DFT results

1. Ba2VO9P2 (space group No. 15): r²SCAN+U magnetisation 0.054 T
2. tetragonal Mn2B (space group I4/mcm): r²SCAN magnetisation 0.028 T, spin polarisation at Fermi level -39 %
3. Am2BaSi2S8 (space group No. 9): r²SCAN magnetisation 0.43 T
4. ScMn2Li3Se6 (space group No. 12): r²SCAN magnetisation 0.40 T, spin polarisation at Fermi level 100 %